Calculated properties

Within LAK, B2 nickel monoaluminide (Pm-3m) is found to have a unit cell volume (Z = 1) of 24.18 Å³ and a volume per atom of 12.09 Å³. Within r²SCAN+rVV10, Hg4SiO4 (I4_1/a) is found to have a unit cell volume of 621.0 Å³ and a number of atoms in the cell of 36. Within PET-MAD-S 1.6 (machine-learned potential), V2Ta2Mo3 (C2/m) is found to have a unit cell volume (Z = 2) of 220.7 Å³. Within r²SCAN, TaNi2Ag (P4/mmm) is found to have a unit cell volume of 56.58 Å³ and a number of atoms in the cell of 4. Al3B2P5 (I-4m2) was studied in HSE06, where its unit cell volume equals 331.5 Å³, its number of formula units Z equals 2 and its volume per atom equals 16.57 Å³. Within PBEsol, AlTi2C MAX phase is found to have a unit cell volume of 109.0 Å³ and a number of formula units Z of 2. Within r²SCAN, Y3Ag2Si3 (Cmcm) is found to have a unit cell volume (Z = 4) of 656.0 Å³. Pd3Pt2CoMn2 (Amm2) was studied in PBEsol, where its unit cell volume (16 atoms) equals 222.0 Å³. Sc2BrCl5 (P1) was studied in r²SCAN+D3(BJ), where its unit cell volume equals 212.8 Å³ and its number of formula units Z equals 1. Cd2BaP2 (P-3m1) was studied in r²SCAN+rVV10, where its unit cell volume equals 126.7 Å³ and its number of atoms in the cell equals 5. cubic strontium tin oxide was studied in r²SCAN, where its unit cell volume equals 67.00 Å³ and its number of formula units Z equals 1. Al4N3As (Cm) was studied in HSE06, where its unit cell volume equals 207.4 Å³, its number of formula units Z equals 2 and its volume per atom equals 12.97 Å³. Within r²SCAN+rVV10, Ru3Ir5 (P4/mmm) is found to have a unit cell volume of 110.5 Å³ and a number of atoms in the cell of 8. Within rVV10, WSn2SSe5 (P3m1) is found to have a unit cell volume (Z = 1) of 221.6 Å³. Within HSE06, Mo3Nb (Immm) is found to have a unit cell volume of 127.4 Å³ and a number of formula units Z of 2. Within PBE, NbSiC2 (P6_3mc) is found to have a unit cell volume (Z = 4) of 198.4 Å³ and a volume per atom of 12.40 Å³. Within PBEsol, B2 AlSc is found to have a unit cell volume (2 atoms) of 37.42 Å³. Within LDA, Ag2NaPS4 (P-42_1m) is found to have a unit cell volume of 340.5 Å³, a number of formula units Z of 2 and a volume per atom of 21.28 Å³. Ru8Cr (I4/mmm) was studied in PET-OMat-S (machine-learned potential), where its unit cell volume equals 245.4 Å³ and its number of formula units Z equals 2. Within HSE12s, Al4C2SSe (I-4) is found to have a unit cell volume of 249.9 Å³ and a number of formula units Z of 2. Na2HI (P4/mmm) was studied in PET-OMAD-S (machine-learned potential), where its unit cell volume (Z = 1) equals 107.9 Å³ and its volume per atom equals 26.97 Å³. Al11Ni2TaTi2 (P4mm) was studied in EAM (force field), where its unit cell volume (16 atoms) equals 256.5 Å³. Within PBEsol, TiFeO4 (C222) is found to have a unit cell volume of 129.2 Å³, a number of atoms in the cell of 12 and a volume per atom of 10.77 Å³. Within r²SCAN, In2AuLa3 (P-3m1) is found to have a unit cell volume (6 atoms) of 178.1 Å³.